First-principles data

Crystal	Symmetry	System	Theory	Remark	Result
T-YTaO4	-	Y vacancy (V(Y))	HSE06 hybrid DFT	further charges may be stable	(1−/3−) defect level above the top of the valence band 1.26 eV; (1−/3−) defect level below the bottom of the conduction band 4.79 eV
cubic MgZn7Se8	#216	substitutional Ti on the Mg site (Ti(Mg))	HSE06 hybrid DFT	further charges may be stable	(2+/1+) defect level above the top of the valence band 0.39 eV; (2+/1+) defect level below the bottom of the conduction band 2.10 eV; (1+/0) defect level above the top of the valence band 1.49 eV; (1+/0) defect level below the bottom of the conduction band 1.00 eV
zircon-type HfSiO4	-	vacancy–Ti defect pair (V(O)–Ti(Hf))	PBE0	-	(2+/1+) defect level above the top of the valence band 3.34 eV; (1+/0) defect level above the top of the valence band 4.16 eV; (0/1−) defect level above the top of the valence band 4.30 eV; (1−/2−) defect level above the top of the valence band 6.13 eV
RbBe2P3O10	C2/c	Ba on Rb's site	HSE06 hybrid DFT	-	(1+/1−) defect level above the top of the valence band 5.56 eV; (1+/1−) defect level below the bottom of the conduction band 2.04 eV
rhombohedral Sb2TeSe2	#160	substitutional F on the Te site (F(Te))	r²SCAN+rVV10 with HSE06 band edges	-	(1+/1−) defect level above the top of the valence band 0.52 eV; (1+/1−) defect level below the bottom of the conduction band 0.12 eV
TiS2	R-3m	Al on Ti's site	HSE06 hybrid DFT	-	(0/1−) defect level above the top of the valence band 0.00 eV; (0/1−) defect level below the bottom of the conduction band 0.66 eV
orthorhombic CaGeO3 perovskite	-	substitutional F on the O site (F(O)), Wyckoff position 4c at (0.49, 0.25, 0.57)	r²SCAN with HSE06 band edges	-	(1+/0) defect level above the top of the valence band 3.86 eV; (1+/0) defect level below the bottom of the conduction band 0.02 eV
monoclinic AgCuO2	#12	O vacancy (V(O))	HSE06 hybrid DFT	-	(0/1−) defect level above the top of the valence band 0.36 eV; (0/1−) defect level below the bottom of the conduction band 0.53 eV
CuInGeSe4	I-4	F on Se's site	HSE06 hybrid DFT	-	(1+/1−) defect level above the top of the valence band 1.10 eV; (1+/1−) defect level below the bottom of the conduction band 0.64 eV
YAgTe2	P-421m	I on Te's site	HSE06 hybrid DFT	-	(1+/0) defect level above the top of the valence band 1.43 eV; (1+/0) defect level below the bottom of the conduction band 0.02 eV
cubic Zn4P6ON12	#217	interstitial N (N(i))	HSE06 hybrid DFT	-	(1+/0) defect level above the top of the valence band 1.27 eV; (1+/0) defect level below the bottom of the conduction band 3.36 eV; (0/1−) defect level above the top of the valence band 3.25 eV; (0/1−) defect level below the bottom of the conduction band 1.38 eV
baddeleyite (ZrO2)	-	Ca–Al defect pair (Ca(Zr)–Al(Zr))	HSE06 hybrid DFT	the host may rearrange around Al_Zr–Ca_Zr(-1)	(1−/3−) defect level above the top of the valence band 1.90 eV; (1−/3−) defect level below the bottom of the conduction band 3.30 eV